Calculated properties

ordered W0.75Mo0.25SeS (#187) by r2SCAN+rVV10 → ΔE_f -0.8 eV atom⁻¹